{"compound": "type-II clathrate Ge", "space_group": "Fd-3m, No. 227", "method": "r2SCAN meta-GGA", "electronic part of the relative permittivity (εel)": 11.6, "ionic dielectric constant": 0.01, "index of refraction": 3.40, "birefringence magnitude": 0.000, "optical reflectivity at photon energies below Eg": 0.298, "electronic polarizability [Å³ per formula unit]": 4.85, "experimental value": "Ge (cubic, Fd-3m): electronic permittivity 16; Ge (diamond, Fd-3m): refractive index 4 (298 K)"}